DFT results

| Formula | Symmetry | Case | Theory | Result |
|---|---|---|---|---|
| CaBi<sub>2</sub>S<sub>2</sub>F<sub>4</sub> | I4/mmm, #139 | - | HSE | theoretical band-gap energy 2.8 eV |
| GeBi<sub>2</sub>S<sub>2</sub>Te<sub>2</sub> | R3m, #160 | nanosheet, 2-layer | r²SCAN+rVV10 | avg. NN distance r<sub>NN</sub> 2.871 Å; vertical distance between the top and bottom atoms 24.25 Å; mean interlayer spacing ⟨d⟩ 13.64 Å |
| alpha-NaFeO2-type SrHfN<sub>2</sub> | - | electrons as charge carriers | HSE06 + spin-orbit coupling | 300 K Seebeck coefficient when doped to 1e+18 carriers per cubic centimeter -461 μV/K; 300 K Seebeck coefficient when doped to 1e+19 carriers per cubic centimeter -267 μV/K; 300 K Seebeck coefficient when doped to 1e+20 carriers per cubic centimeter -101 μV/K; 300 K Seebeck coefficient when doped to 1e+21 carriers per cubic centimeter -25 μV/K |
| Mn<sub>2</sub>Fe<sub>3</sub>Ge | P6<sub>3</sub>/mmc, #194 | - | r²SCAN | ΔH<sub>f</sub> 0.0 eV/atom |